Calculated properties

InSbSe (Cm, #8) by r²SCAN+rVV10 → shear elastic modulus 11.5 GPa, elastic modulus (E) 29.3 GPa, Poisson's ratio 0.27, theoretical density 5.21 g cm⁻³, incompressibility K 20.0 GPa, A^U 1.6
NaBaB9O15 (R3c, #161) by r2SCAN → shear elastic modulus 22.7 GPa, elastic modulus (E) 59.0 GPa, Poisson's ratio 0.30, theoretical density 2.66 g cm⁻³, incompressibility K 48.2 GPa, A^U 2.5
C13H13AgN2O2S (P-1) by r²SCAN+rVV10 → shear elastic modulus 7.3 GPa, elastic modulus (E) 18.8 GPa, Poisson's ratio 0.28, theoretical density 1.92 g cm⁻³, incompressibility K 12.8 GPa, A^U 2.4
Ca3Pd4Ga2 (C2/m, #12) by r2SCAN → shear elastic modulus 24.3 GPa, elastic modulus (E) 65.5 GPa, Poisson's ratio 0.35, theoretical density 6.02 g cm⁻³, incompressibility K 68.4 GPa, A^U 0.69
KGdS4 (P4/nbm, #125) by r2SCAN → shear elastic modulus 26 GPa, elastic modulus (E) 66 GPa
C12H8BrCuN2 (P-1, #2) by r²SCAN+rVV10 → shear elastic modulus 5.0 GPa, elastic modulus (E) 12.9 GPa, Poisson's ratio 0.28, theoretical density 1.96 g cm⁻³, incompressibility K 8.3 GPa, A^U 6.0
ScCoRu (Imma, #74) by r2SCAN → shear elastic modulus 53.3 GPa, elastic modulus (E) 144 GPa, Poisson's ratio 0.35, theoretical density 7.54 g cm⁻³, incompressibility K 157 GPa, A^U 0.87
C3H4N4 (P-1, #2) by r²SCAN+rVV10 → shear elastic modulus 8.5 GPa, elastic modulus (E) 22.0 GPa, Poisson's ratio 0.29, theoretical density 1.60 g cm⁻³, incompressibility K 15.2 GPa, A^U 9.7